formula & symmetry & case & functional & remark & result \\
\hline
Mo8P5 & No. 6 & - & DFT (r2SCAN) & - & L* 78; redness (a*) 1; b* -1; C* (CIELAB color) 1 \\
Nb2Co3Ge & P63/mmc & - & r2SCAN with spin–orbit coupling & - & MCA constant -2.17 MJ/m³; magnetic anisotropy ΔE -0.37 meV per magnetic atom; spin magnetization 0.91 T \\
In0.625V0.375N & No. 186 & configurationally random alloy & DFT (r2SCAN) & The cell didn't keep the structure that is given, since its atoms moved up to 0.9 Å from their sites, so its values are those of a distorted form & ΔH_mix 184.1 meV/atom; alloy interaction parameter 1.571 eV per shared site; ρ 6.19 g/cm^3; volume in excess of the Vegard's law prediction 4.5 % \\
Ag2CuCoO4 & P2/m & - & r2SCAN+U & - & calculated bandgap energy 0.33 eV \\
cubic double perovskite Ba2MgWO6 & - & - & r2SCAN+U & - & calculated Eg^dir 3.48 eV; calculated band gap with SOC 3.39 eV \\
CeZnSbO & No. 129 & at 300 kelvin & DFT (r2SCAN) & - & median group velocity of heat-carrying phonons along the direction of highest thermal conductivity 1.7 km s⁻¹; median lifetime of phonons carrying heat along the best-conducting direction 5.5 ps \\
Sc5Ir4Pt & No. 123 & - & DFT (r2SCAN) & - & elastic stiffness C11 276 GPa; elastic stiffness C12 97.1 GPa; elastic stiffness C13 144 GPa; elastic stiffness C33 236 GPa; elastic stiffness C44 81.3 GPa; elastic stiffness C66 74.7 GPa \\
La2UZrN4 & No. 10 & - & DFT (r2SCAN) & - & net magnetic moment μ 0.00 μB/atom \\